First-principles data

Formula; Space group; System; Method; Remark; Result
BaMg3GeN4; Cm; -; r2SCAN shifted to the HSE06 gap; -; "refractive index at 589 nm (along c) 2.37; refractive index at 589 nm (along b) 2.40; refractive index at 589 nm (perpendicular to the bc plane) 2.42"
TlPrTe2; R-3m; -; r2SCAN+rVV10 and r2SCAN; -; mean longitudinal polar phonon 16 meV
barium selenate; I4_1/a; temperature: 300 K; r²SCAN; -; cubic forces at classical thermal displacements percent of harmonic 16
Cs2TiClBr5 (100); I4mm; 14.9 Å thick; r²SCAN; -; surface energy 0.11 J/m2
Y2Pt6GaB; R-3m; -; r²SCAN; -; "interband ε2 (0.5 eV) 35; interband ε2 (0.75 eV) 35; interband ε2 (1 eV) 34; interband ε2 (1.25 eV) 33; interband ε2 (1.5 eV) 29; interband ε2 (2 eV) 23"
LaPtSb; P6_3/mmc; -; r2SCAN+rVV10; -; "absorption of a small sphere in water (400 to 700 nm) 14 μm²/μm³; absorption of a small sphere in water (700 to 1350 nm) 3.7 μm²/μm³"
caesium dodecaborate; Fm-3; conduction electrons; HSE06 + spin-orbit coupling; -; "highest power factor over relaxation time (300 K) 3.1 ×10¹⁰ W/(m K² s); highest power factor over relaxation time (600 K) 8.4 ×10¹⁰ W/(m K² s); highest power factor over relaxation time (900 K) 14 ×10¹⁰ W/(m K² s)"
FeSb2F8; P-1; -; r2SCAN+U+rVV10; -; "mean on site force constant (Fe) 177 N/m; mean on site force constant (Sb) 300 N/m; mean on site force constant (F) 104 N/m"
La3P2S; Immm; -; r2SCAN+rVV10; -; "mean Bader basin volume (La) 22.4 Å³; mean Bader basin volume (P) 32.2 Å³; mean Bader basin volume (S) 29.4 Å³"
Ba4Au; Cm; -; r²SCAN; -; net spin moment (with spin-orbit coupling) 0.15 μB per formula unit
MoWCo3; Cc; -; BLYP; -; density of states within about 0.2 eV of the Fermi level 0.962 states/eV per atom
Li2MnGeO4; Pmn2_1; -; r2SCAN+U; -; "largest atomic moment 4.07 μB; magnetisation 0.00 T; lead of parallel spins over the best other order -4 meV per magnetic atom"
InBi3; C222; -; r2SCAN+rVV10; -; volume 31.2 Å³/atom
a-P0.7Si0.3O2.35/GaN; -; -; dielectric-dependent PBE0; a learned potential made the glass; calculated insulator gap 9.712 eV
Zr4Pd2O; Fd-3m; (111) surface, ending in Zr3O over Pd; r²SCAN; -; work function 2.93 eV
NbGa3 on 6H-SiC(000-1); -; -; r²SCAN; -; interface energy 1.54 J/m²
Co2FeSi; Fm-3m; at 300 K; r²SCAN; -; "cubic forces at classical thermal displacements percent of harmonic 14; four phonon percent of heat carrying phonons scattering 9; tunnelling percent of conductivity 1"
HgZnNi2F8; Cmmm; -; HSE; -; "calculated least direct gap 4.24 eV; calculated band gap with spin-orbit coupling 4.16 eV"
ZnMnSiO5; P-1; -; r2SCAN+U; -; "shear modulus 63.9 GPa; Young's modulus 166 GPa; Poisson ratio 0.30; density 4.60 g/cm³; hydrostatic bulk modulus 117 GPa; universal anisotropy index 3.6"
CoPt5Cu4; P4/mmm; -; r²SCAN; -; formation energy -0.16 eV/atom
LaRuGeN; P4/nmm; -; PET-OMat-S (machine-learned potential); -; lowest optical phonon at the zone centre (negative if imaginary) 58.04 cm⁻¹
Ga2BP3O12; P6_3/m; -; r2SCANh; -; volume 11.1 Å³/atom
BaSr3; R-3m; -; r²SCAN; -; "cohesive energy 1.85 eV/atom; density 2.88 g/cm³"
Zr5S4; I4/m; -0.75% biaxial strain in the (001) plane; SevenNet-l3i5 (machine-learned potential); -; "energy relative to the unstrained cell 1.266 meV/atom; mean in-plane stress, positive in tension -1.288 GPa"
ZrOTe; P4/nmm; freestanding sheet, 1L; HSE06+D3; -; cleavage energy 0.29 J/m2
C13H9N3O2; P2_1; -; r2SCAN+rVV10; -; mean electron effective mass 20.00 m_e
BaLa2NiO5; Immm; -; r2SCAN+U; -; "quadrupole coupling size (La) 61.2 MHz; highest NQR line (La) 12.9 MHz; field gradient Vzz (Ni) -10.4 ×10²¹ V/m²; field gradient's asymmetry (Ni) 0.07; quadrupole coupling size (Ni) 40.6 MHz; highest NQR line (Ni) 20.3 MHz"
CrFe7; I4/mmm; -; r²SCAN; -; "mean Bader basin volume (Cr) 11.1 Å³; mean Bader basin volume (Fe) 11.8 Å³"
CaNi2Cd; R-3m; same cell size and shape as BaNi2Cd; r²SCAN; -; lowest optical phonon at the zone centre (negative if imaginary) 61.89 cm⁻¹
CeHgF6; Fm-3m; -; r²SCAN; -; calculated least direct gap with spin-orbit coupling 2.18 eV
VSn2S3Se3; R3; +2.4% biaxial strain parallel to (0001); r2SCAN+D3(BJ); -; lowest optical phonon at the zone centre (negative if imaginary) 59.87 cm⁻¹
Ni2AuSn2; P3m1; -; r²SCAN; -; lowest optical phonon at the zone centre (negative if imaginary) 60.12 cm⁻¹